Task: estimate the LDA result for L21 Co2FeGa.
Answer: unit cell volume (16 atoms) 173.0 Å³ and volume per atom 10.81 Å³

Task: estimate the PBEsol result for Co6TaV in Pmm2, orthorhombic.
Answer: unit cell volume 89.10 Å³, number of formula units Z 1 and volume per atom 11.14 Å³